At the r²SCAN with independent particles and HSE06's gap, at long wavelengths level, BaSr2O3 [P-3m1] (gap: HSE06, wavelength: 589, thickness: 500) shows a long-wavelength refractive index (IPA) of 1.87 and a zero-frequency birefringence at the independent-particle level of 0.001.